At the BEEF-vdW level, BiGeRbS4 (No. 14) shows a cell volume (28 atoms) of 836.9 Å³.

According to LDA, GaInNSb (No. 123) has a cell volume of 71.74 Å³, a number of atoms in the cell of 4 and a volume per atom of 17.94 Å³.

At the r2SCAN level, C2SiZr (No. 160) shows a cell volume (hexagonal axes, Z = 3) of 160.3 Å³.

At the r2SCAN level, AlGdO2 (No. 11) shows a cell volume (8 atoms) of 126.6 Å³.

At the r2SCAN level, NaSb4TlZn4 (No. 79) shows a cell volume of 516.6 Å³, a number of formula units Z of 2 and a volume per atom of 25.83 Å³.

At the PBEsol level, In2Sc2Zr (I4/mmm) shows a cell volume (10 atoms) of 226.4 Å³.

At the PBEsol level, rock salt AsIn shows a cell volume (Z = 4) of 180.8 Å³.

At the AM05 level, cubic CTi shows a cell volume (8 atoms) of 78.91 Å³.

At the PET-OMAD-S+D3(BJ) (machine-learned potential) level, HgSe2Zn (No. 164) shows a cell volume of 189.2 Å³, a number of formula units Z of 2 and a volume per atom of 23.66 Å³.

At the MACE-MPA-0+D3(BJ) (machine-learned potential) level, HfO8Zr3 (No. 8) shows a cell volume of 361.1 Å³ and a number of formula units Z of 2.

At the r2SCAN level, CaCuGe2Zn (No. 119) shows a cell volume of 179.8 Å³ and a number of formula units Z of 2.

According to PBEsol, Ge2LaPd2 (No. 139) has a cell volume (Z = 2) of 189.7 Å³.